Simulation summary

Ca2MgRuO6 (space group P21/c) by r²SCAN → zz component of the Ca electric-field-gradient tensor in its principal axis system -2.03 ×10²¹ V/m², Ca quadrupolar asymmetry parameter ηQ 0.21, absolute value of eQV_zz/h at the calcium nucleus 2.00 MHz, highest-frequency Ca NQR line 0.428 MHz, zz component of the Mg electric-field-gradient tensor in its principal axis system -0.32 ×10²¹ V/m², Mg quadrupolar asymmetry parameter ηQ 0.80